formula, space group, system, functional, remark, formation energy with Fermi level in mid gap [eV]
TbHo₃S₆, "P2₁/m, monoclinic", "Zr_Tb, in the growth that favours it most", r²SCAN with HSE06 band edges, further charges may be stable, 0.27
ordered In₀.₇₅Ga₀.₂₅P, "P4̄3m, cubic", "Va_In, in the growth that favours it most", r²SCAN with HSE06 band edges, further charges may be stable, 2.74
cinnabar (HgS), P3221, "interstitial S, in the growth that favours it most", r²SCAN+rVV10 with HSE06 band edges, further charges may be stable, 1.38
KTbS₂, "R3̄m, rhombohedral", "Tm_Tb, in the growth that favours it most", r²SCAN+rVV10 with HSE06 band edges, -, 0.05
PbFCl-type YSF, -, "Va_F, in the growth that favours it most", r²SCAN with HSE06 band edges, -, -0.32
Sr₂Zn₂O₂SeS, "P3m1, trigonal", "F_S, in the growth that favours it most", r²SCAN with HSE06 band edges, further charges may be stable, 1.42
ScOCl, "Pmmn, orthorhombic", "N_O, in the growth that favours it most", r²SCAN+rVV10 with HSE06 band edges, -, 1.21
BaAl2Te4, P4/nbm, "Al vacancy, site 2d at 0.75 0.25 0.5, in the growth that favours it most", r²SCAN+rVV10 with HSE06 band edges, -, 2.06
KBiS₂, "R3̄m, rhombohedral", "Ni_Bi, in the growth that favours it most", r²SCAN+rVV10 with HSE06 band edges, further charges may be stable, 1.19
Na2MgSi5O12, P2/c, "F on O's site, site 4g at 0.19 0.49 0.9, in the growth that favours it most", r²SCAN with HSE06 band edges, -, 0.56
Cd4ZnSe5, R3m, "Zn on Cd's site, site 3a at 0 0 0.2, in the growth that favours it most", r²SCAN+rVV10 with HSE06 band edges, -, -0.02
W₂MoSe₆, "P6̄m2, hexagonal", "Ni_W, in the growth that favours it most", r²SCAN+rVV10 with HSE06 band edges, -, 2.39
Si, -, "Feᵢ, in the growth that favours it most", r²SCAN with HSE06 band edges, -, 2.37
InAs, -, "Cl_As, in the growth that favours it most", r²SCAN+rVV10 with HSE06 band edges, -, 0.54
CdZnSe2, I-42d, "Al on Zn's site, in the growth that favours it most", r²SCAN+rVV10 with HSE06 band edges, -, -0.50
CsCdP₃O₉, "Pnma, orthorhombic", "Cd_Cs, in the growth that favours it most", r²SCAN with HSE06 band edges, -, 1.37
Sn₂TeSe₆, "C2/m, monoclinic", "Al_Sn, in the growth that favours it most", r²SCAN+rVV10 with HSE06 band edges, -, 0.21
Cu₂MgO₄, "I4₁/a, tetragonal", "C_O, in equilibrium with the phases into which the crystal would decompose", r²SCAN with HSE06 band edges, further charges may be stable, 7.41
CaO₂, "C2/c, monoclinic", "F_O, in equilibrium with the phases into which the crystal would decompose", r²SCAN with HSE06 band edges, -, 0.22
C₉H₂₁P, "P1̄, triclinic", "Va_H, site 2i at 0.21 0.45 0.49, in equilibrium with the phases into which the crystal would decompose", r²SCAN+rVV10 with HSE06 band edges, -, 1.50
AgMg₂InSe₄, "Cm, monoclinic", "Ag_Mg, site 2a at 0.23 0 0.58, in the growth that favours it most", r²SCAN+rVV10 with HSE06 band edges, further charges may be stable, 0.34
Mg₆SeS₅, "C2/m, monoclinic", "Va_Se, in the growth that favours it most", r²SCAN with HSE06 band edges, -, 0.30
ordered ZnSe₀.₂₅S₀.₇₅, "P4̄3m, cubic", "S_Zn, in the growth that favours it most", r²SCAN with HSE06 band edges, -, 2.72
SnTa₂O₆, "C2/c, monoclinic", "Va_O, site 8f at 0.07 0.08 0.59, in the growth that favours it most", r²SCAN with HSE06 band edges, further charges may be stable, 1.96
Sc₂GeTe₄, "C2/m, monoclinic", "N_Te, site 4i at 0.12 0 0.46, in the growth that favours it most", r²SCAN+rVV10 with HSE06 band edges, -, 0.94
BaGaSnH, "P3m1, trigonal", "Mg_Ga, in equilibrium with the phases into which the crystal would decompose", r²SCAN with HSE06 band edges, -, 0.31
As2SO6, P21212, "interstitial Cu, in the growth that favours it most", r²SCAN+rVV10 with HSE06 band edges, -, 2.06
BaGa(BO₃)F₂, "P6₃/m, hexagonal", "S_F, in the growth that favours it most", r²SCAN with HSE06 band edges, further charges may be stable, 2.39
zinc-blende SiC, -, "Be_Si, in the growth that favours it most", r²SCAN with HSE06 band edges, further charges may be stable, 3.41
CaGe2O5, P-1, "Ca vacancy, in the growth that favours it most", r²SCAN with HSE06 band edges, -, 2.27
SrSi₇N₁₀, "Pc, monoclinic", "S_N, site 2a at 0.2 0.16 0.33, in the growth that favours it most", r²SCAN with HSE06 band edges, -, 2.39
K₂ZnSb(SH)S₃, "P1̄, triclinic", "Va_Sb, in equilibrium with the phases into which the crystal would decompose", r²SCAN with HSE06 band edges, further charges may be stable, 1.56